Ga3AlP4 (I-42m, no. 121)
functional: GFN1-xTB (tight binding)
cell volume V: 710.7 Å³
number of formula units Z: 4

CaW2B6 (Immm, no. 71)
functional: PBEsol
cell volume: 184.9 Å³
number of atoms in the cell: 18